{"formula": "YCuOS", "sg": "P21, #4", "xc": "DFT (r2SCAN)", "CBM effective mass [m_e]": 0.79}
{"formula": "Sn2TeSe3", "sg": "Pm", "xc": "r²SCAN+rVV10", "layer exfoliation energy [meV/Å^2]": 17.3, "per-atom exfoliation energy [meV per atom]": 76, "vacuum level shift ΔE_vac across the layer [eV]": 0.25}
{"formula": "monolayer HfS2 contacted by Y(0001)", "xc": "r²SCAN+rVV10", "Wad (unrelaxed) [J/m²]": 2.839, "interface distance d [Å]": 1.719, "contact work function [eV]": 3.372, "ΔE_vac on adding the sheet [eV]": 1.815}
{"formula": "Al2TaS6", "sg": "P-31m, #162", "xc": "r²SCAN+D4", "average volume per atom [Å3/atom]": 19.4}
{"formula": "LaP5", "sg": "P21/m, #11", "xc": "DFT (r2SCAN)", "K/G": 1.52, "vl [km s⁻¹]": 4.47, "speed of sound (transverse waves) [km s⁻¹]": 2.65, "average elastic wave velocity vm [km s⁻¹]": 2.93, "ΘD [K]": 312, "glass limit of κ_lat [W/mK]": 0.69}
{"formula": "Ba3Pd4Ga4", "sg": "I-43m, #217", "xc": "DFT (r2SCAN)", "shear modulus μ [GPa]": 23.2, "Young's modulus [GPa]": 62.3, "Poisson ratio": 0.34, "ρ [g/cm³]": 7.14, "bulk modulus [GPa]": 66.9, "universal anisotropy index A^U": 0.00}
{"formula": "C8H10MnN12", "sg": "P-1, #2", "xc": "hybrid DFT (HSE06)", "optical dielectric constant": 2.92, "n": 1.71, "double refraction": 0.404, "reflectance R (hν < Eg)": 0.069, "electronic polarizability [Å³ per formula unit]": 28.8}
{"formula": "Cs4La3BiS8", "sg": "R-3m, #166", "xc": "r²SCAN+rVV10", "energy above the ground-state hull [meV per atom]": 2, "cohesion energy [eV atom⁻¹]": 4.56, "ρ [g/cm³]": 4.62, "SOC-corrected formation energy [eV atom⁻¹]": -1.857}
{"formula": "hexagonal Co(0001)/hexagonal La(0001)", "xc": "r²SCAN+rVV10", "work of interfacial separation [J/m²]": 3.04, "minimum atom–atom distance between film and substrate [Å]": 2.59, "contact potential [eV]": 1.71}
{"formula": "CoSi(100)/RuSe2(100)", "xc": "r²SCAN+rVV10", "remark": "this method failed a lab check: work of separation", "work of interfacial separation [J/m²]": 2.39}
{"formula": "B2Al4P3Sb3", "sg": "P-4m2, #115", "xc": "DFT (PBEsol)", "formation energy per atom [eV atom⁻¹]": 0.03}
{"formula": "LaYO3", "sg": "P3m1", "xc": "HSE06+BSE", "remark": "doubtful", "exciton binding energy (lowest direct state) [eV]": 0.646, "energy of the first bright exciton [eV]": 5.263, "refractive index at 589 nm including excitonic effects": 2.198}
{"formula": "NiRh3B3", "sg": "Pnma, #62", "xc": "DFT (r2SCAN)", "magnetic moment [Bohr magnetons per atom]": 0.00}
{"formula": "Cs2Cd2S3", "sg": "C2/m, #12", "xc": "HSE06+D3", "calculated lowest direct bandgap [eV]": 2.55, "calculated SOC-corrected band gap [eV]": 2.54, "ρ [g/cm³]": 4.65, "formation energy ΔEcp relative to the most competing phases [meV per atom]": 26}
{"formula": "amorphous HfAlZrON (29.4 at.% Hf, 4.8 at.% Al, 3 at.% Zr, 44.6 at.% O and 18.2 at.% N)", "xc": "r²SCAN+rVV10", "remark": "a learned potential made the glass", "mass density [g/cm³]": 8.901, "Young's modulus [GPa]": 170.932, "mean cation coordination number": 5.890, "avg. bond length [Å]": 2.100, "E_form [eV atom⁻¹]": -3.047}
{"formula": "GaAlO3", "sg": "Pna21, #33", "case": "holes", "xc": "r²SCAN+SOC", "remark": "The holes are so heavy that they may hop rather than move in bands, which the calculation assumes", "S (600 K, doping 1e+18 cm⁻³) [uV/K]": 834, "S (600 K, doping 1e+19 cm⁻³) [uV/K]": 636, "S (600 K, doping 1e+20 cm⁻³) [uV/K]": 438, "S (600 K, doping 1e+21 cm⁻³) [uV/K]": 238}